Calculated properties

PBEsol gives As3N5 [C2/c] (at 15 GPa) an average volume per atom of 11.7 Å^3/atom.

r2SCAN+rVV10 gives SrAu2SiSe4 [I222] a shear elastic modulus of 10.6 GPa, a Young's modulus of elasticity of 28.9 GPa, a ν of 0.36, a calculated density of 6.62 g/cm³, a B of 31.4 GPa and an A$_{U}$ of 2.0.